CePt3B in P4mm, #99
functional: r²SCAN
total magnetic moment per formula unit: 0.92 μB

L21 MgNi2Sb
functional: DFT-LDA
net moment: 0.00 μB/formula unit

YP3 in R-3m, #166
functional: r²SCAN+rVV10
net moment per formula unit: 0.00 μB

ZrFeSn in P-62m
functional: r²SCAN
net magnetic moment: 0.00 μB per formula unit

ZrSn(BO3)2 in R-3, #148
functional: r²SCAN+rVV10
total magnetic moment: 0.00 μB per formula unit

Ca2MnNi2 in C2/m, #12
functional: PBEsol+SOC
net magnetic moment per f.u.: 0.00 Bohr magnetons

Ba2Sr3Ga3Pa3TiO18 in P3, #143
functional: r²SCAN
magnetic moment: 0.00 μB per formula unit

Cr2Au5Si in Pbam, #55
functional: MS0
remark: not the ground state
magnetic moment per formula unit: 7.69 μB